Within PET-OMat-S (machine-learned potential), FeCo2Pt (C2/m) is found to have a unit cell volume of 102.1 Å³ and a number of atoms in the cell of 8. Within LDA, tetragonal MnRhCoAl (P-42m, tetragonal) is found to have a unit cell volume (16 atoms) of 191.2 Å³.